Computed values

hybrid DFT (HSE06) predicts that Ni3Pd2Al (No. 12) (remark: doubtful: it includes the strain energy of another functional's geometry) has a formation energy from the elements of -0.2 eV/atom.
DFT (r2SCAN) predicts that Pt12Zn3Ge (No. 123) has a formation energy from the elements of -0.3 eV/atom.